Q: What does HISS give for Al<sub>3</sub>GaTe<sub>4</sub> (Pm-3m, cubic)?
A: The cell volume is 196.0 Å³, the number of formula units Z is 1 and the volume per atom is 24.50 Å³.

Task: estimate the r2SCAN result for CNb<sub>10</sub>Si<sub>6</sub> (P-31m, trigonal).
Answer: unit cell volume 259.9 Å³ and number of atoms in the cell 17

Q: What does r2SCAN give for NaLuO2 (R-3m)?
A: The cell volume V (hexagonal axes) is 475.9 Å³, the number of atoms in the cell is 36 and the volume per atom is 13.22 Å³.

Task: estimate the PBE result for manganese monotelluride (P6<sub>3</sub>/mmc, hexagonal) (remark: doubtful: it relaxed to a cell whose proportions differ from the given one's by over 8%).
Answer: unit cell volume 95.60 Å³ and number of atoms in the cell 4

Task: estimate the PBEsol result for H<sub>6</sub>NaOsSc (F-43m, cubic).
Answer: cell volume V (36 atoms) 303.7 Å³

Task: estimate the PBE result for GaInP<sub>2</sub> (Cm, monoclinic).
Answer: cell volume V 565.6 Å³ and number of formula units Z 6

Task: estimate the SevenNet-l3i5 (machine-learned potential) result for cubic Laves phase Be<sub>2</sub>Cu.
Answer: cell volume V 218.2 Å³ and number of formula units Z 8

Task: estimate the r2SCAN+rVV10 result for Al<sub>2</sub>Bi<sub>2</sub>S<sub>3</sub>Te<sub>3</sub> (Pm, monoclinic).
Answer: unit cell volume 268.5 Å³ and number of atoms in the cell 10

Task: estimate the HSE06 result for Be<sub>2</sub>CaTe<sub>3</sub> (Imm2, orthorhombic).
Answer: unit cell volume (12 atoms) 337.4 Å³ and volume per atom 28.12 Å³

Task: estimate the r2SCAN result for K<sub>2</sub>NpO<sub>4</sub> (I4/mmm, tetragonal).
Answer: unit cell volume (Z = 2) 243.5 Å³ and volume per atom 17.39 Å³

Q: What does r2SCAN give for SrLaPd6Au4 (Immm)?
A: The unit cell volume is 469.6 Å³, the number of formula units Z is 2 and the volume per atom is 19.57 Å³.

Task: estimate the LDA result for NiW<sub>2</sub> (Fm-3m, cubic).
Answer: cell volume 182.2 Å³ and number of atoms in the cell 12

Task: estimate the r2SCAN result for Ni<sub>3</sub>Y<sub>4</sub>Zn (Pmm2, orthorhombic).
Answer: unit cell volume (Z = 1) 166.5 Å³

Task: estimate the PBE+U result for Fe<sub>2</sub>Mn<sub>2</sub>O<sub>9</sub>Ta<sub>2</sub> (P-3c1, trigonal).
Answer: unit cell volume (Z = 2) 356.1 Å³ and volume per atom 11.87 Å³

Task: estimate the r2SCAN+rVV10 result for fcc yttrium(II) hydride.
Answer: volume of the conventional unit cell (Z = 4) 139.7 Å³

Task: estimate the HSEsol result for LiLaAg15Ga8Al7Se32 (No. 1).
Answer: conventional cell volume 1548 Å³ and number of atoms in the cell 64

Task: estimate the optB88-vdW result for praseodymium dihydride (Fm-3m, cubic).
Answer: cell volume 170.9 Å³ and number of atoms in the cell 12

Q: What does r2SCAN give for Ca<sub>3</sub>Hf<sub>2</sub>O<sub>7</sub> (Ccce, orthorhombic)?
A: The cell volume (Z = 4) is 646.1 Å³.

Task: estimate the r2SCAN result for Cu<sub>6</sub>Se<sub>8</sub>TaV (P-4m2, tetragonal).
Answer: cell volume V 355.4 Å³ and number of formula units Z 1

Task: estimate the PBE result for beta-nickel sulphide.
Answer: conventional cell volume (hexagonal axes, Z = 9) 249.5 Å³

Task: estimate the r2SCAN result for La2PuO6 (Immm).
Answer: unit-cell volume (18 atoms) 254.7 Å³

Task: estimate the WC result for TaMoW2 (Pmmm).
Answer: cell volume V 64.33 Å³ and number of formula units Z 1

Task: estimate the r2SCAN result for CaGe<sub>2</sub>NiRu (I-4m2, tetragonal).
Answer: unit cell volume (Z = 2) 171.2 Å³

Q: What does WC give for BaMgSr<sub>2</sub>Te<sub>4</sub> (P2/m, monoclinic)?
A: The unit cell volume is 281.2 Å³ and the number of atoms in the cell is 8.